Calculated properties

Compound & Symmetry & Method & Remark & Energy of formation [eV per atom] & measured \\
\hline
Ir$_2$NbZr & #38 & r2SCAN & - & -0.77 & - \\
F$_3$InSn & #129 & r2SCAN & - & -2.12 & - \\
CoSe$_2$Zn & #122 & r²SCAN+rVV10 & - & -0.54 & - \\
HLi$_4$ & #221 & r2SCAN & - & -0.07 & - \\
LiMoO$_3$ & #14 & r2SCAN & - & -2.19 & - \\
N$_3$O$_2$U$_3$Yb$_2$ & #139 & r2SCAN & - & -2.15 & - \\
Na2SnI4 & Cmcm & r²SCAN+rVV10 & - & -1.05 & - \\
AlMoTaTi & #99 & r2SCAN & - & -0.31 & - \\
Se$_4$Y$_3$ & #221 & r²SCAN+rVV10 & - & -2.09 & - \\
SrMgSb2 & P4/nmm & r2SCAN & - & -0.86 & - \\
Cs3KI4 & Pm-3m & PBEsol & - & -1.66 & - \\
KNbS2 & P63/mmc & r2SCAN & - & -1.39 & - \\
C$_4$Si$_3$Ti & #115 & PBEsol & - & -0.14 & - \\
AlCu$_2$Ti & #99 & r2SCAN & - & -0.22 & - \\
AlCMoTi & #186 & LDA & doubtful: it includes the strain energy of another functional's geometry & -0.59 & - \\
CoFe$_2$MnO$_6$ & #146 & r²SCAN+U & - & -1.68 & - \\
LaRhSi & P213 & r2SCAN & - & -1.05 & - \\
BaNbO$_6$Ta & #149 & PBE & - & -2.94 & - \\
Al3P2As & P3m1 & PBEsol & - & -0.52 & - \\
F$_5$FeRa & #4 & r²SCAN+U & - & -3.33 & - \\
Al$_2$As$_4$GeMg & #82 & r²SCAN+rVV10 & - & -0.45 & - \\
wurtzite cadmium(II) selenide & - & PBEsol & - & -0.55 & formation enthalpy = -144.8 kJ/mol (hexagonal, 298 K) \\
potassium hexafluoroarsenate(V) & #166 & r²SCAN+rVV10 & - & -2.68 & - \\
BiTi & #129 & r2SCAN & - & -0.21 & - \\
As$_4$Cd$_3$Rb$_2$Sn & #8 & r²SCAN+rVV10 & - & -0.41 & - \\
CdMg$_2$O$_{16}$W$_4$Zn & #5 & PBE & doubtful: it includes the strain energy of another functional's geometry & -2.19 & - \\
CK$_4$O$_5$ & #2 & PBEsol & - & -1.52 & - \\
H$_4$KPd & #63 & r²SCAN+rVV10 & - & -0.14 & - \\
AgInS$_4$Si & #82 & r²SCAN+rVV10 & - & -0.65 & - \\
rubidium hexaiodopalladate(IV) & #12 & r²SCAN+rVV10 & - & -0.76 & - \\
AgNa$_5$Te$_3$ & #189 & PBE & doubtful: it includes the strain energy of another functional's geometry & -0.68 & - \\
InNZr$_2$ & #194 & r2SCAN & - & -1.23 & - \\